r2SCAN+rVV10 predicts that C22H36CdN6O10S4 (P-1) has a ΔE_hull of 323 meV/atom, a cohesive energy of 4.33 eV/atom and a ρ_calc of 1.80 g/cm3.